{"compound": "monoclinic Br4 Cs2 I2 Pa1", "space_group": "C2/m", "method": "r2SCAN+rVV10 shifted to the HSE06 gap", "zero-frequency electronic refractive index": 1.80, "high-frequency dielectric constant": 3.23, "refractive index n (λ = 589 nm)": 1.83, "double refraction at long wavelengths": 0.046, "double refraction for 589 nm light": 0.053, "Abbe value": 35}
{"compound": "monoclinic Nb-V-Ir-Sn compound NbVIr2Sn2", "space_group": "Pm", "method": "r2SCAN shifted to the HSE06 gap", "zero-frequency electronic refractive index": 4.39, "high-frequency dielectric constant": 19.3, "refractive index n (λ = 589 nm)": 7.34, "double refraction at long wavelengths": 0.021, "double refraction for 589 nm light": 0.339, "lowest photon energy with direct absorption coefficient α_dir ≥ 1 μm⁻¹ [eV]": 1.77}
{"compound": "orthorhombic Ag3 F1 I2", "space_group": "Cmcm", "method": "r2SCAN+rVV10 shifted to the HSE06 gap", "zero-frequency electronic refractive index": 2.22, "high-frequency dielectric constant": 4.94, "refractive index n (λ = 589 nm)": 2.34, "double refraction at long wavelengths": 0.088, "double refraction for 589 nm light": 0.086, "Abbe value": 14}
{"compound": "CuIrSiS4", "space_group": "Imma", "method": "r2SCAN shifted to the HSE06 gap", "zero-frequency electronic refractive index": 3.04, "high-frequency dielectric constant": 9.27, "refractive index n (λ = 589 nm)": 3.45, "double refraction at long wavelengths": 0.087, "double refraction for 589 nm light": 0.048, "lowest photon energy with direct absorption coefficient α_dir ≥ 1 μm⁻¹ [eV]": 2.18}